Calculated properties

SrCaPd in P21/c / r2SCAN meta-GGA / interband part of Im ε(ω) at a photon energy of 3 eV: 5.1 / interband part of Im ε(ω) at a photon energy of 5 eV: 2.6
YbFeGe in C2/m / r2SCAN meta-GGA / mean atoms-in-molecules (AIM) basin volume for Yb: 17.2 Å^3 / mean atoms-in-molecules (AIM) basin volume for Fe: 18.3 Å^3 / mean atoms-in-molecules (AIM) basin volume for Ge: 23.0 Å^3
Dy2Rh3Ge5 in Ibam / r2SCAN meta-GGA / shear modulus G: 42.0 GPa / Young's modulus of elasticity: 114 GPa / Poisson's ratio: 0.36 / volumetric mass density: 9.39 g cm⁻³ / bulk modulus (K): 137 GPa / universal anisotropy factor A_U: 1.6
amorphous germanium-arsenic-sulfur (29 at.% Ge, 16 at.% As and 55 at.% S) / r²SCAN with HSE06's shift (remark: a learned potential made the glass; this method failed a lab check: Tauc gap, between like materials) / calculated Tauc band gap: 1.838 eV